We ran r2SCAN+U on CrV2O6 (P-1) and found that its second-order elastic constant C11 is 141 GPa, its second-order elastic constant C12 is 57.2 GPa, its second-order elastic constant C13 is 55.3 GPa, its second-order elastic constant C22 is 155 GPa, its second-order elastic constant C23 is 45.5 GPa and its second-order elastic constant C33 is 141 GPa.
We ran r²SCAN on Ca3 S2 Se1 (P3̄m1, no. 164) and found that its second-order elastic constant C11 is 110 GPa, its second-order elastic constant C12 is 29.1 GPa, its second-order elastic constant C13 is 35.5 GPa, its second-order elastic constant C33 is 103 GPa, its second-order elastic constant C44 is 46.9 GPa and its second-order elastic constant C14 is 8.9 GPa.